First-principles data

formula  symmetry  functional  remark  formation enthalpy [eV per atom]  experiment
LiLa2AgO2Se2  P-4m2  r2SCAN meta-GGA  -  -2.45  -
BiGaS3  #11  DFT-LDA  doubtful: it includes the strain energy of another functional's geometry  -0.54  -
CrIr2  Cmcm  r2SCAN meta-GGA  -  -0.12  -
B3Ga4Sb7  #160  r2SCAN meta-GGA  -  0.17  -
Ag6AlMg  #187  r2SCAN meta-GGA  -  -0.08  -
VFe4AlSi2  R-3m  r2SCAN+rVV10  -  -0.38  -
K4SnPbSe2Te2  Pm  mBEEF  -  -0.95  -
ilmenite-type O3SiZn  #148  r2SCAN meta-GGA  -  -2.38  O3SiZn (phase not stated): formation enthalpy = -1260 kJ/mol (298 K)
Br2ClIK4  #82  r2SCAN meta-GGA  -  -1.91  -
Br6MgMo  #148  TM  -  -1.04  -
As6MnPd  #12  r2SCAN meta-GGA  -  -0.21  -
B1 PbTe  -  r2SCAN meta-GGA  -  -0.50  formation enthalpy = -70.2 kJ/mol (NaCl type (B1), 298 K)
NiO24P6V5  #1  r2SCAN+U  -  -2.42  -
CaCu3Ni4O12  Im-3  r2SCAN+U  -  -1.10  -
InSb5Se4Te5  #8  r2SCAN+D3(BJ)  -  -0.23  -
Cu3PS2Se2  #5  r2SCAN meta-GGA  -  -0.28  -
AuCCoSc2  #123  r2SCAN meta-GGA  -  -0.62  -
Ga3AlP3As  Pmm2  r2SCAN meta-GGA  -  -0.55  -
Ni3FeSn2(PO4)6  R3  r2SCAN+U  -  -2.04  -
F6Mg2Mn  #162  r2SCAN meta-GGA  -  -3.50  -
CaTiP2O6  P-1  r2SCAN+U  -  -2.76  -
GaAlBP3  Cm  HSE06 hybrid DFT  -  -0.42  -
L10 NiPd  -  RPA@PBEsol  doubtful: it includes the strain energy of another functional's geometry  -0.02  -
InLaMg2Pt  #107  r2SCAN meta-GGA  -  -0.68  -
C14 Laves phase ScTc2  P63/mmc  r2SCAN meta-GGA  -  -0.33  -
CCl2N2Pb2  #12  DFT (PBEsol)  -  -0.52  -
HILi  #12  r2SCAN+rVV10  -  -0.88  -
ScNb3N4  Pm-3m  r2SCAN meta-GGA  -  -1.41  -
Li3Tb5Te8  #166  r2SCAN+rVV10  -  -1.56  -
CaCu6Ni6  #71  r2SCAN meta-GGA  -  -0.01  -
BaPtSb  #194  r2SCAN+rVV10  -  -1.06  -
CuP2Pa  #139  r2SCAN meta-GGA  -  -0.86  -